First-principles data

## LiPt2 [Fd-3m]
DFT (r2SCAN) results
K_0: 150 GPa

## SrSnTeO6 [P-31c]
DFT (r2SCAN) results
K_0: 99 GPa